| Compound | Space group | Functional | Result |
|---|---|---|---|
| ordered Cd0.25Mg0.75Se | Cm, #8 | PBEsol | conventional cell volume (16 atoms) 426.6 Å³; volume per atom 26.66 Å³ |
| TaV3Cu2 | C2/m, #12 | r²SCAN | volume of the unit cell 325.4 Å³; number of formula units Z 4 |
| Co2AsPO8 | P-1, #2 | PET-OMAD-S+D3(BJ) (machine-learned potential) | volume of the conventional unit cell 118.5 Å³; number of formula units Z 1 |
| MgYPdAg | F-43m, #216 | PBEsol | unit cell volume 311.5 Å³; number of formula units Z 4; volume per atom 19.47 Å³ |
| Na2CaMgAs2 | P-4m2, #115 | LAK | unit cell volume (Z = 1) 157.9 Å³; volume per atom 26.31 Å³ |
| NbAlN | P4/nmm, #129 | r²SCAN | volume of the conventional unit cell 73.36 Å³; number of formula units Z 2 |
| Mg8Pd2Ag4SnSi | C2/m, #12 | PET-OMAD-S (machine-learned potential) | unit cell volume 564.9 Å³; number of formula units Z 2; volume per atom 17.65 Å³ |
| SmMoO4F | P21/c, #14 | HSE06 | unit cell volume (Z = 4) 414.7 Å³ |
| ScAs3S6 | R-3m, #166 | r2SCAN+rVV10 | unit cell volume (hexagonal axes, 30 atoms) 582.3 Å³ |
| ScCuS2 | P3m1, #156 | PBE+U | unit-cell volume (Z = 1) 75.48 Å³ |
| vacancy-ordered double perovskite Cs2PdI6 | - | r2SCAN+rVV10 | volume of the conventional unit cell (36 atoms) 1439 Å³; volume per atom 39.96 Å³ |
| Y16Ru5In14 | P2/m, #10 | r²SCAN | volume of the conventional unit cell (Z = 1) 863.5 Å³ |
| Hg2BeSeTe2 | P3m1, #156 | HSE06 | unit cell volume (Z = 1) 174.8 Å³; volume per atom 29.14 Å³ |
| NpNBr | R-3m | r2SCAN+rVV10 | cell volume (hexagonal axes, Z = 6) 385.4 Å³ |
| Sc2HfAu2 | P-3m1, #164 | HSE06 | cell volume V 110.3 Å³; number of atoms in the cell 5 |
| Be2AlPN4 | I-42m, #121 | HSE06 | unit cell volume 133.0 Å³; number of atoms in the cell 16; volume per atom 8.310 Å³ |
| ZnPtAs | F-43m | PBEsol | unit cell volume (12 atoms) 209.1 Å³; volume per atom 17.42 Å³ |
| AgZnRhF6 | P-31c | r²SCAN | conventional cell volume (Z = 2) 252.7 Å³ |
| wolframite-type MgMoO4 | P2/c | r2SCAN+D3(BJ) | unit-cell volume 129.2 Å³; number of atoms in the cell 12; volume per atom 10.77 Å³ |
| Cu4Mg2V6O21 | P1 | r2SCAN+U | cell volume 881.8 Å³; number of formula units Z 2; volume per atom 13.36 Å³ |
| FrK2Ag3Sb2 | R-3m, #166 | PBEsol | unit cell volume (hexagonal axes) 763.5 Å³; number of atoms in the cell 24 |
| YZr2N3 | P-3m1 | rev-vdW-DF2 | cell volume V (Z = 1) 76.17 Å³ |
| SnCSi22 | P1 | MACE-MPA-0 (machine-learned potential) | cell volume (Z = 1) 481.5 Å³ |
| ZrWSi2 | Pmmm | MACE-MPA-0 (machine-learned potential) | unit-cell volume 63.65 Å³; number of formula units Z 1; volume per atom 15.91 Å³ |
| SrAuSb | P-6m2, #187 | HSE06 | unit-cell volume (Z = 3) 255.4 Å³ |
| W4Nb7Mo | I4/mmm, #139 | HSE06 | cell volume V (Z = 2) 403.1 Å³ |
| MoCo3Si5 | P3m1 | HSE06 | conventional cell volume (Z = 1) 116.1 Å³ |
| BC8N | P3m1 | r2SCAN+rVV10 | unit cell volume 87.10 Å³; number of atoms in the cell 10 |
| TiRh3 | Pm-3m, #221 | revPBE+D3 | cell volume V (4 atoms) 54.28 Å³ |
| ordered Zr0.5Ti0.5Se2 | P2/m, #10 | optB86b-vdW | volume of the conventional unit cell 139.7 Å³; number of atoms in the cell 6; volume per atom 23.29 Å³ |
| ZrTi2S2Se4 | P3m1, #156 | optB86b-vdW | cell volume (9 atoms) 196.4 Å³ |
| α-GeSe | Pnma | rev-vdW-DF2 | unit-cell volume (8 atoms) 188.8 Å³ |